First-principles data

[DFT (r2SCAN)] Zn2ThGe4O12 (R-3): cell volume (hexagonal axes, 57 atoms) = 619.6 Å³
[PET-OMat-S (machine-learned potential)] Sc2Co5IrB4 (Cmmm): cell volume (24 atoms) = 258.0 Å³
[DFT (r2SCAN)] Gd2GaHf3N3 (C2/m): unit cell volume (36 atoms) = 576.0 Å³
[DFT (PBEsol)] CdHfO3 (R-3): unit-cell volume (hexagonal axes) = 389.9 Å³, number of formula units Z = 6
[DFT (PBE)] AuAgSn2 (P-3m1): unit cell volume = 97.06 Å³, number of formula units Z = 1
[r2SCAN+rVV10] CuHfTaTe5 (Cmc21): unit-cell volume = 918.7 Å³, number of atoms in the cell = 32
[DFT (r2SCAN)] Co2P (Fm-3m): unit-cell volume (Z = 4) = 133.1 Å³
[DFT (r2SCAN)] CaRhPtGa2 (P4/nmm): unit cell volume = 184.5 Å³, number of formula units Z = 2